| Formula | Symmetry | Case | Theory | Result |
|---|---|---|---|---|
| RbMnAs | P4/nmm, No. 129 | temperature: 300 K | r2SCAN+rVV10 | median group velocity of heat-carrying phonons along the direction of highest thermal conductivity 1.6 km s⁻¹; median lifetime of heat-carrying phonons along the direction of highest thermal conductivity 14 ps |
| beryllium chromite | Pnma, No. 62 | - | r2SCAN+U | compression modulus 222 GPa |
| InSbS | C2/m, No. 12 | - | r2SCAN and r2SCAN+rVV10 | highest polar LO phonon frequency 287 cm^-1 |
| In$_{2}$AlF$_{5}$ | C2/c, No. 15 | - | r2SCAN+rVV10 | mean In Bader volume 25.2 Å^3; mean Al Bader volume 3.0 Å^3; mean F Bader volume 13.2 Å^3 |
| In$_{4}$SnSe$_{7}$ | Pc, No. 7 | - | r2SCAN+rVV10 | enthalpy of formation -0.62 eV atom⁻¹ |
| C40 chromium disilicide | P6$_{2}$22, No. 180 | +1.5% axial strain in the [11-20] direction | DFT (r2SCAN) | minimum optical phonon frequency ω$_{min}$ at the Γ point (imaginary modes negative) 207.4 cm^-1 |
| SmCrS$_{3}$ | Pnma, No. 62 | temperature: 300 K | DFT (r2SCAN) | lattice thermal conductivity along the a axis 2.8 W m-1 K-1; lattice contribution to the b-axis thermal conductivity 7.1 W m-1 K-1; phonon thermal conductivity parallel to c 3.4 W m-1 K-1 |
| K(110) on Ti-ended Ti3SiC2(0001) (312 MAX structure) | - | - | r2SCAN+rVV10 | W$_{sep}$ 1.10 J m⁻²; adhesion energy W$_{ad}$ (capped at twice the metal's surface energy) 0.265 J m⁻²; Young–Dupré contact angle 0 °; interface distance d$_{int}$ 3.35 Å |